Calculated properties

At the HSE06 with spin-orbit coupling level, BaIn2Ge2As2 [R-3m] shows an Eg (HSE06+SOC) of 0.00 eV and an E_inv (HSE06, negative for inverted bands) of -0.53 eV.

At the HSE06 with spin-orbit coupling level, zinc-blende indium arsenide [F-43m, no. 216] shows an Eg (HSE06+SOC) of 0.13 eV and an E_inv (HSE06, negative for inverted bands) of 0.13 eV.